Computed values

Q: What does r2SCAN+U+rVV10 give for Mn3VI8 (R-3m)?
A: The m_e* is 1.40 mₑ.

Q: What does GGA-PBEsol give for triclinic MgGaAlSe3Te (P1)?
A: The m_e* is 0.19 mₑ.

Q: What does AM05 give for rhombohedral Ba3Ca3Bi2SbH3 (R32)?
A: The m_e* is 0.28 mₑ.

Q: What does r2SCAN+rVV10 give for monoclinic Cs3LaEr2Se6 (C2/m)?
A: The m_e* is 0.50 mₑ.

Task: estimate the GGA-PBEsol result for monoclinic RbCuAg2Se2 (C2/m).
Answer: m_e* 0.40 mₑ

Task: estimate the r²SCAN result for triclinic Gd3CuO6 (P-1).
Answer: m_e* 1.99 mₑ

Q: What does WC give for Mg2HgSe2Te (Cm)?
A: The m_e* is 0.13 mₑ.

Task: estimate the r2SCAN+rVV10 result for triclinic C10H4O2S4 (P-1).
Answer: m_e* 2.44 mₑ

Q: What does r2SCAN+rVV10 give for monoclinic LiAgBr4 (C2/c)?
A: The m_e* is 1.60 mₑ.

Task: estimate the r2SCAN+rVV10 result for Ba2Cr4GeSe10 (P-1).
Answer: m_e* 2.10 mₑ

Task: estimate the r²SCAN result for trigonal Zn4S2SeTe (P3m1) (under uniaxial strain of +2% in the [0001] direction, other dimensions fixed).
Answer: m_e* 0.16 mₑ

Task: estimate the HSE result for cubic BiTlF6 (Fm-3m) (ε_[001] = +1.2%, uniaxial).
Answer: m_e* 0.42 mₑ

Task: estimate the r2SCAN+rVV10 result for rhombohedral RbTl2HoBr6 (R3).
Answer: m_e* 1.30 mₑ

Task: estimate the r2SCAN+rVV10 result for Co(ClO4)2 (R-3).
Answer: m_e* 37.00 mₑ

Q: What does HSE06 + spin-orbit coupling give for rhombohedral HgInAsSe (R3m)?
A: The m_e* is 0.03 mₑ.

Task: estimate the TM result for LiAg3I4 (I-42m).
Answer: m_e* 0.25 mₑ

Task: estimate the HSE result for triclinic NaLiMnI3Br (P1).
Answer: m_e* 0.36 mₑ

Q: What does HSE06+D3 give for orthorhombic POI3 (Pmn21) (remark: doubtful)?
A: The m_e* is 2.69 mₑ.

Task: estimate the r²SCAN result for rhombohedral ZnHfN2 (R-3m) (remark: doubtful).
Answer: m_e* 0.51 mₑ

Q: What does r²SCAN give for tetragonal Ca3SnTe4 (I-42m)?
A: The m_e* is 0.72 mₑ.

Task: estimate the DFT-LDA result for rhombohedral Al2B2P3Sb (R3m).
Answer: m_e* 0.36 mₑ

Task: estimate the r2SCAN+rVV10 result for monoclinic La2(C4O4)(SO4)2·4H2O (P21/c).
Answer: m_e* 14.00 mₑ

Q: What does r2SCAN+U+rVV10 give for triclinic KMoH2Br8 (P-1)?
A: The m_e* is 0.81 mₑ.

Q: What does GGA-PBEsol give for Ti2Sn2PtS10 (P-3m1) (remark: doubtful: the gap is so narrow that the bands may be inverted)?
A: The m_e* is 0.93 mₑ.